Calculated properties

1. Rb2Pb2Ge2O7 (P-3m1): r²SCAN field gradient Vzz (Rb) 1.75 ×10²¹ V/m², field gradient's asymmetry (Rb) 0.00, quadrupole coupling size (Rb) 5.66 MHz, highest NQR line (Rb) 2.83 MHz, field gradient Vzz (Pb) -36.4 ×10²¹ V/m², field gradient's asymmetry (Pb) 0.00
2. tetragonal AlNi2Sc3 (P4/mmm, no. 123): r²SCAN colour CIELAB (L*) 72, colour CIELAB (a*) 1, colour CIELAB (b*) 1, colour CIELAB (C*) 2